Within r2SCAN meta-GGA, the terbium chromium germanide TbCr6Ge6 (Amm2) is found to have a non-4f contribution to the total magnetic moment of 0.00 μB per formula unit.